Calculated properties

Ga2NTi6 (112) surface (#123) / r²SCAN / surface energy σ 2.00 J/m^2
BaCu2Se2 (#139) / r²SCAN / upper limit of the phonon spectrum 183 cm-1 / mean vibrational frequency 104 cm-1 / first-moment Debye temperature 199 K / maximum phonon gap 0 cm-1 / ZPVE 19.3 meV per atom / specific heat cv at 298 K 0.288 J/g·K
AlGaAs2(001) contacted by ScCu2Ga / r²SCAN with HSE06 band edges (remark: this method failed its lab check) / Schottky barrier height for electrons 0.60 eV / Schottky barrier height for holes 1.14 eV
cadmium thioindate (#121), +3% [001]/[100] shear strain / PBE0+SOC / calculated lowest direct band-gap energy E_dir 2.986 eV; vs observed: unstrained CdIn2S4 (Fd-3m): smallest direct gap 2.62 eV (300 K, absorption)